cubic Ba₂Sr₆RhPt (Fm3̄m, #225)
functional: r2SCAN meta-GGA
NN Sr–Rh separation: 3.02 Å
NN Sr–Pt separation: 3.06 Å
NN Ba–Sr separation: 4.30 Å

amorphous Si67Ca33 oxynitride with 18% N
functional: r²SCAN+rVV10
remark: a learned potential made the glass; this method failed its lab check; its conductivities tend to be low
vibrational thermal conductivity at 600 K in the Allen–Feldman model: 1.04 W m-1 K-1

monoclinic ZrNi₃Ge₂ (C2/m, #12), nonmagnetic calculation
functional: r²SCAN+rVV10
ρ: 8.33 g cm⁻³
cohesive energy (E_coh): 5.37 eV/atom
density of states at the Fermi level: 0.563 per eV per atom

orthorhombic BaMgTe₂ (Fdd2, #43)
functional: HSE06 hybrid DFT
magnetic moment: 0.00 μ_B/atom

full-Heusler Pd₂HfIn
functional: r2SCAN meta-GGA
binding energy per atom relative to free atoms: 4.99 eV/atom

glassy TiO₂–La₂O₃–GeO₂ (59.6 mol% TiO₂, 17 mol% La₂O₃, 23.4 mol% GeO₂)
functional: r²SCAN with HSE06's shift
remark: a learned potential made the glass
calculated Tauc gap: 4.38 eV
n at 633 nm: 2.118

tetragonal La₂Ru₅Ga₉ (I4/mmm, #139)
functional: r2SCAN meta-GGA
Bader volume averaged over La sites: 20.0 Å³
Bader volume averaged over Ru sites: 18.8 Å³
Bader volume averaged over Ga sites: 14.6 Å³

orthorhombic EuYCuSeS₂ (Cmcm, #63)
functional: r2SCAN meta-GGA
n-type DOS effective mass: 0.93 mₑ
electron effective density of states (Nc) at room temperature: 2.2e+19 cm^-3
splitting between the lowest CB and the next like-spin CB: 0.28 eV
E_CBM(opposite spin) − E_CBM: 0.05 eV
hole DOS effective mass: 23 mₑ
Nv at room temperature: 2.8e+21 cm^-3